Simulation summary

According to PBE, technetium dioxide (space group P42/mnm) has a volume of the conventional unit cell (6 atoms) of 65.22 Å³. According to TPSS, HfCo2Cu (space group P4/mmm) has a cell volume of 50.78 Å³ and a number of atoms in the cell of 4. According to PBEsol, HgSe (space group P63mc) has a volume of the unit cell of 348.2 Å³ and a number of atoms in the cell of 12. According to r2SCAN, LiIrSn2 (space group Cmcm) has a unit cell volume (Z = 4) of 321.8 Å³.